Computed values

Within r2SCAN with the gap of HSE06, with independent particles, SrMo5O8 in P2_1/c, #14 is found to have a film's extinction coefficient k at 633 nm of 0.98 and a film's refractive index n at 633 nm of 3.81.